{"compound": "rhombohedral BaAu4Ga2Al", "space_group": "R-3m, #166", "method": "DFT (r2SCAN)", "Fermi-level DOS including spin-orbit effects [per eV per atom]": 0.30}